{"formula": "HfNb2Ti", "sg": "F-43m", "xc": "DFT-r2SCAN", "site moments (Hf) [μB]": 0.22, "site moments (Ti) [μB]": 1.12}